1. hexagonal CoTe (P63/mmc): r2SCAN N(EF) 0.31 per eV per atom
2. tetragonal LuPO4 (100)/tetragonal MgF2 (110) interface: r2SCAN+rVV10 with HSE06 band edges valence band lineup (LuPO4 measured from MgF2) 1.47 eV, conduction band lineup (LuPO4 measured from MgF2) 0.13 eV
3. α-PbO2-type SnO2 (Pbcn), +2.4% equibiaxial strain in (001), other strain components zero: PBEsol (remark: doubtful) average electronic part of the relative permittivity 5.241, long-wavelength refractive index n∞ averaged over polarisation directions 2.289 [experiment: unstrained SnO2 (P42/mnm): refractive index = 1.997 (at 589 nm); unstrained SnO2 (rutile, P42/mnm): electronic permittivity = 4]
4. SrCuAuSn2 (I-4m2): r2SCAN R at λ = 450 nm 54 %, R at λ = 550 nm 47 %, R at λ = 633 nm 43 %, R at λ = 650 nm 41 %